Calculated properties

| crystal | symmetry | functional | result |
|---|---|---|---|
| NTi | - | DFT (PBE) | unit-cell volume 76.73 Å³; number of atoms in the cell 8 |
| tetragonal Cd₄SrY | I4̄m2 | hybrid DFT (HSE06) | cell volume V (12 atoms) 347.4 Å³ |
| cubic AlTa₃ | Pm3̄n | DFT (PBEsol) | cell volume 136.5 Å³; number of formula units Z 2 |
| Nb2GaC | R-3m | DFT (r2SCAN) | unit cell volume (hexagonal axes) 175.2 Å³; number of formula units Z 3 |
| rhombohedral HfO₆SnZn₂ | R3 | SevenNet-l3i5 (machine-learned potential) | volume of the unit cell (hexagonal axes) 354.6 Å³; number of formula units Z 3 |
| rhombohedral Ag₂Tl₃Zn₃ | R32 | vdW-DF-cx | cell volume (hexagonal axes) 485.8 Å³; number of atoms in the cell 24; volume per atom 20.24 Å³ |
| smithsonite (ZnCO3) | R-3c | DFT (PBE) | volume of the conventional unit cell (hexagonal axes) 294.1 Å³; number of formula units Z 6 |
| tetragonal OSnThZn | P4/nmm | DFT (r2SCAN) | unit cell volume (8 atoms) 156.9 Å³ |